Computed values

At the HSE06 level, Fr4Mg2SeS3 (No. 8) shows a cell volume V (20 atoms) of 726.3 Å³.